{"compound": "tetragonal Cs₂NpO₄", "space_group": "I4/mmm", "method": "r²SCAN+U", "mean Bader charge (Cs) [e]": 0.85, "mean Bader charge (Np) [e]": 2.81, "mean Bader charge (O) [e]": -1.13}
{"compound": "WMo2Br12", "space_group": "P-31m", "method": "r²SCAN+U+rVV10", "mean Bader charge (W) [e]": 2.13, "mean Bader charge (Mo) [e]": 1.53, "mean Bader charge (Br) [e]": -0.43}
{"compound": "La2NiPd3Ge4", "space_group": "P-4m2", "method": "r²SCAN", "mean Bader charge (La) [e]": 1.61, "mean Bader charge (Ni) [e]": -0.28, "mean Bader charge (Pd) [e]": -0.80, "mean Bader charge (Ge) [e]": -0.13}
{"compound": "LiPuF4", "space_group": "I41/a", "method": "r²SCAN+U", "mean Bader charge (Li) [e]": 0.92, "mean Bader charge (Pu) [e]": 2.35, "mean Bader charge (F) [e]": -0.82}
{"compound": "rhombohedral SrMg₂Zn₂Sn₂", "space_group": "R3̄m", "method": "r²SCAN", "mean Bader charge (Sr) [e]": 1.37, "mean Bader charge (Mg) [e]": 1.53, "mean Bader charge (Zn) [e]": -0.65, "mean Bader charge (Sn) [e]": -1.56}
{"compound": "orthorhombic LaHfCu₁₀", "space_group": "Pmmm", "method": "r²SCAN", "mean Bader charge (La) [e]": 1.46, "mean Bader charge (Hf) [e]": 1.71, "mean Bader charge (Cu) [e]": -0.32}
{"compound": "hexagonal TaNb₃Te₈", "space_group": "P6̄m2", "method": "r²SCAN+rVV10", "mean Bader charge (Ta) [e]": 1.30, "mean Bader charge (Nb) [e]": 1.21, "mean Bader charge (Te) [e]": -0.61}
{"compound": "rhombohedral Mg₁₆VAl₁₂", "space_group": "R3m", "method": "r²SCAN", "mean Bader charge (Mg) [e]": 1.39, "mean Bader charge (V) [e]": -0.01, "mean Bader charge (Al) [e]": -1.85}
{"compound": "Ru2MoAl", "space_group": "P4/mmm", "method": "r²SCAN", "mean Bader charge (Ru) [e]": -1.38, "mean Bader charge (Mo) [e]": 0.72, "mean Bader charge (Al) [e]": 2.04}
{"compound": "orthorhombic Ca₃Co₂Ge₇", "space_group": "Cmmm", "method": "r²SCAN", "mean Bader charge (Ca) [e]": 1.36, "mean Bader charge (Co) [e]": -0.46, "mean Bader charge (Ge) [e]": -0.45}
{"compound": "trigonal SrCa₂S₃", "space_group": "P3̄m1", "method": "r²SCAN", "mean Bader charge (Sr) [e]": 1.51, "mean Bader charge (Ca) [e]": 1.53, "mean Bader charge (S) [e]": -1.52}
{"compound": "orthorhombic SrAu₁₀Ge₂", "space_group": "Fmmm", "method": "r²SCAN", "mean Bader charge (Sr) [e]": 1.50, "mean Bader charge (Au) [e]": -0.23, "mean Bader charge (Ge) [e]": 0.40}